We ran OFR2 on Li3RhO4 (Cmmm) (remark: not the ground state) and found that its volume of the unit cell is 139.0 Å³ and its number of formula units Z is 2.